DFT-PBEsol predicts that WMo11 (space group Immm) has a unit cell volume (Z = 2) of 369.3 Å³.

DFT (r2SCAN) gives O6 Pd1 Sr2 Ti1 (space group R3̄, rhombohedral) a unit cell volume (hexagonal axes, 30 atoms) of 359.4 Å³ and a volume per atom of 11.98 Å³.

MACE-MPA-0 (machine-learned potential) gives Pt1 Si1 Zr1 (space group Pnma, orthorhombic) a unit cell volume (12 atoms) of 199.1 Å³ and a volume per atom of 16.59 Å³.

HISS predicts that Si3 Y1 (space group I4/mmm, tetragonal) has a unit cell volume of 555.7 Å³ and a number of formula units Z of 8.

DFT-PBEsol predicts that Cd1 Hg1 Mg1 Te4 Zn1 (space group Pm, monoclinic) has a unit cell volume of 259.0 Å³, a number of atoms in the cell of 8 and a volume per atom of 32.38 Å³.

PBE+D3(BJ) gives LiTi3S6 (space group P-3m1) a unit cell volume of 168.0 Å³ and a number of atoms in the cell of 10.

DFT (r2SCAN) predicts that ZrSiC2 (space group P63mc) has a unit cell volume of 107.1 Å³ and a number of atoms in the cell of 8.

DFT-PBEsol predicts that Sc4NS3 (space group Cmmm) has a unit cell volume of 249.6 Å³ and a number of formula units Z of 2.